Formula, Symmetry, Method, Result
Ac1 Co1 H1 P1, "P4/nmm, #129", r²SCAN, magnetic moment on the cobalt atom 0.80 Bohr magnetons
O4 Pt1 Rb4, "I4/m, #87", r²SCAN, magnetic moment on the platinum atom 0.65 Bohr magnetons; magnetic moment on the oxygen atom 0.26 Bohr magnetons
Cr2 Fe1 O24 P6 V3, "P1, #1", r²SCAN+U, magnetic moment on the iron atom 3.97 Bohr magnetons
In3 Ir1 Na3 O8, "R-3m, #166", r²SCAN, magnetic moment on the iridium atom 0.51 Bohr magnetons